Simulation summary

We ran r2SCAN+D3(BJ) on ScBrI2 in C2/m (pressurized to 1.5 GPa) and found that its lowest optical phonon at the zone centre (negative if imaginary) is 43.18 cm⁻¹.
When MnNa3H6 in R-3 is calculated with CHGNet 0.3.0 (machine-learned potential), the lowest optical phonon at the zone centre (negative if imaginary) is -172.3 cm⁻¹.
When spinel Ga2ZnO4 (uniaxial strain ∥ [110]: +3%, transverse dimensions constant) is calculated with GFN1-xTB (tight binding), the lowest optical phonon at the zone centre (negative if imaginary) is 52.31 cm⁻¹.
We ran DFT (r2SCAN) on Cu2Te in P63/mmc and found that its lowest optical phonon at the zone centre (negative if imaginary) is -32.11 cm⁻¹.